Formula	Space group	System	Theory	Remark	Result
intermetallic BaRh2In	-	film, in (10-10) orientation,, about 12 Å thick, orientation given in the ordered crystal's axes, with iridium in place of the outermost rhodium	HSE06	-	work function 3.10 eV
Y2MnO4(AsO4)	I-4m2	-	r2SCAN	-	largest atomic moment 1.44 μB; magnetisation 0.00 T; lead of parallel spins over the best other order -1 meV per magnetic atom
C11b TaNi2 (001)/rhombohedral Ba3Nb2O8 (0001)	-	-	r²SCAN+rVV10	this method failed a lab check: work of separation	work of separation 0.66 J/m²
BLa3O9W	P63	at T = 300 K	r2SCAN	-	frequency below which heat is carried in 100 nm grains (50%) 60 cm-1; frequency below which heat is carried in 100 nm grains (90%) 313 cm-1